First-principles data

Compound	Space group	Functional	Unit-cell volume [Å³]	Number of formula units Z	Volume per atom [Å³]
orthorhombic HfCuGa₂	Cmcm, no. 63	BEEF-vdW	260.1	4	16.25